{"formula": "Tl2Ca2US6", "sg": "#12", "xc": "r2SCAN+rVV10", "3p-projected electron count per S site in the occupied bands": 4.7, "occupied S 3p band center relative to the valence band maximum [eV]": -1.58}
{"formula": "Si0.311C0.27N0.419:H glass (26 at.% H, mass density 2.621 g cm⁻³)", "xc": "r2SCAN+rVV10", "remark": "a learned potential made the glass", "Young's modulus E [GPa]": 204.266, "mean coordination": 3.456, "mean bond distance [Å]": 1.699, "ΔE_f [eV/atom]": -0.490, "pressure (−Tr(σ)/3) [GPa]": 3.706}
{"formula": "Cu2MgRh4S8", "sg": "#166", "xc": "HSE06 + spin-orbit coupling", "ratio of electrical conductivity to relaxation time at 600 K without doping [×10¹⁸ per Ω m s]": 0.0019, "ratio of electrical conductivity to relaxation time at 900 K without doping [×10¹⁸ per Ω m s]": 0.070}
{"formula": "YIr2Si2", "sg": "P4/nmm", "xc": "DFT-r2SCAN", "mass density [g cm⁻³]": 10.61, "energy above the convex hull of competing phases [meV atom⁻¹]": 28, "atomization energy per atom [eV/atom]": 6.69, "N(E_F) [per eV per atom]": 0.44}